First-principles data

PBEsol run on orthorhombic TiTaCo₅Pt (Pmm2) finished: unit cell volume (Z = 1) = 95.33 Å³
PBEsol run on SrPbZrTiO6 (P4mm) finished: unit cell volume (Z = 1) = 131.8 Å³, volume per atom = 13.18 Å³
PBEsol run on Ti2CrAg (P4/mmm) finished: unit cell volume (Z = 1) = 60.20 Å³
PBE run on rutile TiO₂ (P4₂/mnm) finished: unit cell volume = 63.84 Å³, number of atoms in the cell = 6
optB88-vdW run on triclinic Sc₂SnSe₅ (P1̄) finished: unit cell volume = 212.0 Å³, number of formula units Z = 1, volume per atom = 26.50 Å³
r2SCAN run on triclinic Ag₅Au₃S₄ (P1) finished: unit cell volume (12 atoms) = 251.8 Å³
PET-OMAD-S (machine-learned potential) run on MnP-type PtGe finished: unit cell volume = 129.1 Å³, number of atoms in the cell = 8
r2SCAN run on rhombohedral Ba₄Bi₃SnO₁₂ (R3̄) finished: unit cell volume (hexagonal axes) = 959.4 Å³, number of atoms in the cell = 60, volume per atom = 15.99 Å³
HSE03 run on Ba5SrLa2In8 (I4/mmm) finished: unit cell volume (32 atoms) = 1160 Å³
OFR2 run on cubic Ti₇Ir (Pm3̄) finished: unit cell volume (Z = 1) = 128.5 Å³
r2SCAN run on hexagonal Y₂Zn₂Te (P6̄m2) finished: unit cell volume = 121.9 Å³, number of formula units Z = 1
PBEsol run on WTiSi2 (Pmn21) finished: unit cell volume = 114.1 Å³, number of formula units Z = 2
HSE06+D3 run on HgH2PO4 (P-1) finished: unit cell volume (16 atoms) = 204.2 Å³
r²SCAN+rVV10 run on monoclinic Cs₂Ac₂ZrSe₆ (C2/m) finished: unit cell volume = 827.4 Å³, number of atoms in the cell = 22
r²SCAN+rVV10 run on triclinic Ag₂Mo₂O₇ finished: unit cell volume (Z = 2) = 283.6 Å³
PBEsol run on CoCu6Al7 (P2/m) finished: unit cell volume = 176.5 Å³, number of atoms in the cell = 14